Computed values

DFT (r2SCAN) run on trigonal MoAlGe (molybdenum aluminum germanide) [P3212] finished: K0 = 176 GPa
DFT (r2SCAN) run on tetragonal Hf2Al3 intermetallic [P4/m] finished: K0 = 114 GPa
DFT (r2SCAN) run on cubic CoMn2S4 (cobalt manganese sulfide) [Fd-3m] finished: K0 = 75 GPa
PET-OMat-S (machine-learned potential) run on rhombohedral InAl4N2As3 [R3m] finished: K0 = 82 GPa
DFT (r2SCAN) run on Sr6YRh(BO3)6 [R-3] finished: K0 = 92 GPa
DFT (PBEsol) run on rhombohedral MgCd4S2Te3 [R3m] finished: K0 = 46 GPa
DFT (r2SCAN) run on hexagonal NbCrGaC (niobium chromium gallium carbide) [P-6m2] finished: K0 = 172 GPa
DFT (r2SCAN) run on trigonal La6TiGe2S14 [P3] finished: K0 = 64 GPa
DFT (r2SCAN) run on tetragonal Sr5MgZn4 intermetallic [P4/mmm] finished: K0 = 26 GPa
DFT (r2SCAN) run on Y3Mg3Au2Al [P-62m] finished: K0 = 71 GPa
GAM run on In2PSb [I-42d] finished: K0 = 41 GPa
PET-MAD-S 1.6+D3(BJ) (machine-learned potential) run on triclinic SrMg3PbN4 (strontium magnesium lead nitride) [P1], 46% unlike-species pairs, P1 ordering finished: K0 = 98 GPa
DFT (r2SCAN) run on hexagonal RhPd2Zn3Ga3 intermetallic [P-62m] finished: K0 = 123 GPa
PBE0 run on cubic zinc telluride finished: K0 = 48 GPa; vs measured: bulk modulus 51 GPa (cubic ZnS type, mean cation polyhedral modulus, equals crystal's by symmetry)
r2SCAN+rVV10 run on monoclinic Hg5I2 (mercury iodide) [C2/m] finished: K0 = 22 GPa
DFT (r2SCAN) run on tetragonal MgGa2SnN4 (magnesium gallium tin nitride) [I-42m] finished: K0 = 163 GPa
DFT (r2SCAN) run on tetragonal YMg2Rh2 intermetallic [P4/mbm] finished: K0 = 97 GPa
DFT (r2SCAN) run on NiCu [Pmmn] finished: K0 = 191 GPa
DFT-LDA run on AsNO [I212121] finished: K0 = 44 GPa
r2SCAN+rVV10 run on trigonal Pt3P2S8 [P-3m1] finished: K0 = 18 GPa
PET-OMat-S (machine-learned potential) run on rhombohedral SrAg2PbCl6 (strontium silver lead chloride) [R-3] finished: K0 = 25 GPa
PET-OMat-S (machine-learned potential) run on monoclinic InHgBi2P2 (indium mercury bismuth phosphide) [Pm] finished: K0 = 31 GPa
r2SCAN+rVV10 run on monoclinic Ti2IrS6 (titanium iridium sulfide) [C2/m] finished: K0 = 43 GPa
DFT (r2SCAN) run on tetragonal Nb5Bi intermetallic [P42/mmc] finished: K0 = 166 GPa